Calculated properties

## Pt$_3$Rh [No. 221]
HSE06 hybrid DFT results
unit cell volume (4 atoms): 58.89 Å³

## La$_5$IrGe$_2$N [No. 36]
r2SCAN meta-GGA results
unit cell volume (Z = 4): 928.8 Å³

## Y3Zr3CuTe2 [P-62m]
r2SCAN meta-GGA results
volume of the unit cell (Z = 1): 220.1 Å³

## lunar caustic (AgNO$_3$) [No. 167]
DFT-LDA results
unit-cell volume (hexagonal axes): 354.8 Å³
number of formula units Z: 6

## Zn$_2$HgN$_6$F$_6$ [No. 12]
vdW-DF-C09 results
cell volume (30 atoms): 426.6 Å³
volume per atom: 14.22 Å³

## CuZn$_2$Sb$_2$O$_8$ [No. 12]
r2SCAN meta-GGA results
conventional cell volume: 310.2 Å³
number of atoms in the cell: 26

## Ca$_3$Mg$_2$In$_2$ [No. 71]
r2SCAN meta-GGA results
unit-cell volume: 406.3 Å³
number of atoms in the cell: 14

## hafnium dioxide (HfO$_2$) [No. 29]
CHGNet 0.3.0 (machine-learned potential) results
unit cell volume (Z = 4): 135.7 Å³

## B2 ruthenium monoaluminide
DFT-LDA results
unit cell volume (Z = 1): 25.78 Å³

## anatase titanium(IV) oxide
DFT (PBEsol) results
unit-cell volume (12 atoms): 136.0 Å³

## RbLaPdO$_3$ [No. 44]
DFT (PBEsol) results
unit cell volume (12 atoms): 187.5 Å³

## PtAl$_4$Si [No. 123]
DFT-LDA results
volume of the unit cell: 101.7 Å³
number of atoms in the cell: 6